Computed values

We ran r²SCAN on tetragonal cerium oxytelluride [I4/mmm, tetragonal] and found that its total magnetic moment per formula unit is 2.0 μB.
We ran r²SCAN on hexagonal ScNi2Sn [P63/mmc, hexagonal] and found that its total magnetic moment per formula unit is 0.00 μB.
When trigonal WCrRu2N4 [P3m1, trigonal] is calculated with AM05 (remark: not the ground state; doubtful: differences from other cells or methods may come from unequal k-meshes, smearings or other settings), the total magnetic moment per formula unit is 1.37 μB.
When orthorhombic aluminum titanate [Cmc21, orthorhombic] is calculated with r2SCAN+U, the total magnetic moment per formula unit is 0.00 μB.
We ran r²SCAN on LaIrSb [Pnma] and found that its total magnetic moment per formula unit is 0.00 μB.
When tetragonal Mn2Ir [I41/amd, tetragonal] is calculated with r²SCAN, the total magnetic moment per formula unit is 0.00 μB.
When MnPd4Te [I4/mmm] is calculated with r²SCAN, the total magnetic moment per formula unit is 0.00 μB.
We ran vdW-DF2 on tetragonal Ir10CoNi [I4/mmm, tetragonal] (remark: another spin order may be lower) and found that its total magnetic moment per formula unit is 2.00 μB.